According to r²SCAN+rVV10, trigonal OsCuKBr6 (P312) has a net magnetic moment of 0.22 μB per atom.